Calculated properties

PtO$_2$ (010) [Pnnm]/ZnTe (110) [F-43m] interface | r²SCAN+rVV10 with HSE06 band edges | E$_v$(PtO$_2$) - E$_v$(ZnTe): -1.06 eV | E$_c$(PtO$_2$) - E$_c$(ZnTe): -0.982 eV
Ba2ScTaSe6 [Fm-3m] | r²SCAN+rVV10 | electron DOS effective mass: 1.6 m_0 | conduction-band effective DOS at 300 K: 5.1e+19 cm^-3 | CB1–CB2 separation: 0.00 eV | effective mass of a hole (m*$_h$): 0.75 m_0 | density-of-states mass m$_d$* for holes: 2.0 m_0 | effective valence band density of states (300 K): 7.4e+19 cm^-3
Co$_2$Ir [C2/m] | r²SCAN | bulk elastic modulus: 232 GPa
L12 TaIr$_3$ [Pm-3m] | r²SCAN | shear modulus: 230 GPa | E: 567 GPa | Poisson coefficient: 0.23 | mass density: 21.2 g/cc | bulk modulus (K): 351 GPa | A^U: 0.25 [lab value: density = 20.6 g/cm³ (approximate)]
Sc$_9$In$_2$Al [P4/mmm] | r²SCAN | volume: 22.8 A^3/atom
C$_8$H$_6$ClI [P1] | r²SCAN+rVV10 | carbon 2p occupation number per atom: 3.1 | hydrogen 1s occupation number per atom: 0.7 | centre of gravity of the occupied H 1s states with respect to the top of the valence band: -6.13 eV | iodine 5p occupation number per atom: 5.0 | centre of gravity of the occupied I 5p states with respect to the top of the valence band: -2.06 eV | chlorine 3p occupation number per atom: 5.1
Mg$_8$Cu$_2$Ag [C2/m] | r²SCAN | product of resistivity and electron mean free path along the least favourable axis: 13.6 ×10⁻¹⁶ Ω m²
C4H7N3O3 [P21/c] | r²SCAN+rVV10 | minimum hydrogen–nitrogen bond distance d$_{min}$: 1.05 Å | minimum carbon–hydrogen bond distance d$_{min}$: 1.07 Å | minimum oxygen–nitrogen bond distance d$_{min}$: 1.24 Å | minimum carbon–nitrogen bond distance d$_{min}$: 1.33 Å
BaLaAgTe$_2$S [Cmcm] | r²SCAN with spin–orbit coupling | S$_a$ (undoped, 600 K): -49 uV/K | S$_a$ (undoped, 900 K): -98 uV/K | undoped thermopower at 600 K with ∇T along b: 64 uV/K | undoped thermopower at 900 K with ∇T along b: 34 uV/K | thermopower S (undoped, c direction, 600 K): -840 uV/K | thermopower S (undoped, c direction, 900 K): -508 uV/K
WNi$_{12}$Ge$_3$ [P4/mmm] | r²SCAN | average atomic basin volume of tungsten from Bader analysis: 13.1 Å³ | average atomic basin volume of nickel from Bader analysis: 10.7 Å³ | average atomic basin volume of germanium from Bader analysis: 12.6 Å³
Sc$_2$ZrB$_6$ [P6/mmm] | r²SCAN | absorption cross section per unit volume of a small sphere in water from 400 to 700 nm: 11 μm²/μm³ | absorption cross section per unit volume of a small sphere in water from 700 to 1350 nm: 14 μm²/μm³
Sc$_3$Sb$_2$Se [P-3m1], on the lattice of Y3Sb2Se | WC | calculated bandgap: 0.00 eV